Computed values

Bi2Se3 (Immm) / r²SCAN+rVV10 / D_calc: 7.14 g/cm^3 / formation energy ΔEcp relative to the most competing phases: 77 meV/atom / cohesion energy: 3.00 eV atom⁻¹ [experiment: Bi2Se3 (R-3m): cohesive energy 2.62 eV per atom (heats of formation); Bi2Se3 (hexagonal, R-3m): density 7.5 g/cm³ (298 K)]
monoclinic NaTlFe₂O₆ (#11) / r²SCAN+U / D_calc: 6.79 g/cm^3 / total DOS at the Fermi energy: 0.133 per eV per atom
half-Heusler TaCoSn (F-43m) / r²SCAN / D_calc: 11.48 g/cm^3 / formation energy ΔEcp relative to the most competing phases: -110 meV/atom / cohesion energy: 5.56 eV atom⁻¹
orthorhombic LiMnSiO₄ (#74) / r²SCAN / D_calc: 3.91 g/cm^3 / formation energy ΔEcp relative to the most competing phases: 88 meV/atom / cohesion energy: 5.46 eV atom⁻¹
cubic MnFeCo₂ (#225) / GGA-PBE / D_calc: 8.14 g/cm^3 / cohesion energy: 4.76 eV atom⁻¹ / total DOS at the Fermi energy: 0.49 per eV per atom
TlInSe2 (P2/m) / r²SCAN+rVV10 / D_calc: 7.46 g/cm^3 / cohesion energy: 3.23 eV atom⁻¹ [experiment: TlInSe2 (tetragonal, I4/mcm): density 7.18 g/cm³ (single crystal, 293 K)]
cubic Pd₂MnSn (#225) / GGA-PBE / D_calc: 9.68 g/cm^3 / formation energy ΔEcp relative to the most competing phases: 22 meV/atom / cohesion energy: 4.01 eV atom⁻¹ / total DOS at the Fermi energy: 0.44 per eV per atom
orthorhombic Zr₂Be₃Si (#59) / r²SCAN / D_calc: 4.66 g/cm^3 / formation energy ΔEcp relative to the most competing phases: 42 meV/atom / cohesion energy: 5.07 eV atom⁻¹ / total DOS at the Fermi energy: 0.45 per eV per atom